Calculated properties

compound, symmetry, functional, result
TiNi9In2, "P4/mmm, #123", r2SCAN, resistivity times mean free path along worst axis 19.1 ×10⁻¹⁶ Ω m²; spin polarisation of current 7 %
In7Sn3Bi2, "P2/m, #10", r2SCAN, width of hyperbolic range 0.00 eV; mean interband ε2 from 800 to 2500 nm 77